Simulation summary

[r2SCAN+rVV10] potassium silver ruthenium bromide (KAg2RuBr8) [P-1]: principal EFG component V_zz at the K site = 1.27 ×10²¹ V/m², asymmetry parameter of the electric field gradient at K = 0.87, magnitude of the K quadrupole coupling constant = 1.85 MHz, highest zero-field quadrupole resonance frequency of the K nuclei = 1.03 MHz, principal EFG component V_zz at the Ag site = -1.90 ×10²¹ V/m², asymmetry parameter of the electric field gradient at Ag = 0.85
[r2SCAN+rVV10 shifted to the HSE06 gap] Be2I3Cl [Cm]: n(0) = 1.89, high-frequency dielectric constant = 3.59, optical constant n at 589 nm = 1.94, long-wavelength birefringence = 0.078, optical anisotropy Δn (589 nm) = 0.085, Abbe number = 30
[r2SCAN] AgPSe [Pnma]: partial DOS of Ag 4d states at E_F per eV and Ag atom = 0.021, partial DOS of P 3p states at E_F per eV and P atom = 0.16, partial DOS of Se 4p states at E_F per eV and Se atom = 0.14
[r2SCAN+rVV10] cesium rubidium copper phosphide (Cs3RbCu2P2) [Pm]: shortest Cu–P bond length = 2.22 Å, shortest Rb–Cu bond length = 3.52 Å, shortest Cs–Cu bond length = 3.53 Å
[r2SCAN with HSE06 band edges] Pb2NbO8Se2Cl [P21], Tl at the Pb position, 2a site at x = 0.18, y = 0, z = 0.2, growth conditions giving the lowest defect formation energy (remark: further charges may be stable): formation energy in the +1 charge state with the Fermi level at the valence band maximum = 0.21 eV, formation energy in the 0 charge state with the Fermi level at the valence band maximum = 1.34 eV, formation energy in the -1 charge state with the Fermi level at the valence band maximum = 2.32 eV
[HSE06 + SOC] Y2Si2O7 [P21/m], holes: maximum power factor per unit relaxation time (PF/τ) at room temperature = 7.3 ×10¹⁰ W/(m K² s), maximum power factor per unit relaxation time (PF/τ) at 600 K = 12 ×10¹⁰ W/(m K² s), maximum power factor per unit relaxation time (PF/τ) at 900 K = 14 ×10¹⁰ W/(m K² s)
[r2SCAN+U+rVV10] MoRb2OBr5 [I4mm]: occupation n_4p per Br atom = 5.5, bromine 4p band centre (filled states only, valence band top at zero) = -1.75 eV
[r2SCAN+rVV10 and r2SCAN] CuLaSrTeS2 [Cmcm]: strongest IR peak position = 200 cm⁻¹, I_IR of the strongest band = 725 km/mol, total infrared absorption intensity = 1824 km/mol, highest polar LO phonon frequency = 290 cm⁻¹
[r2SCAN+rVV10] tin bismuth antimonide (Sn2BiSb2) [R-3m]: mean Bader effective charge Q_B of Sn = 0.19 e, mean Bader effective charge Q_B of Bi = 0.27 e, mean Bader effective charge Q_B of Sb = -0.33 e
[r2SCAN+rVV10] tetragonal CuGaS2(110) covered by trigonal Te(10-10): work of separation = 0.233 J m⁻², smallest cross-interface atomic separation = 2.61 Å, interfacial dipole energy = -0.588 eV
[HSE06] Pd4BBi [C2/c]: computed VBM–CBM gap = 0.00 eV
[PBEsol] Al2Rb2AsP [P2/c], m/n superlattice, m = 2, n = 2: m_e* = 0.39 m0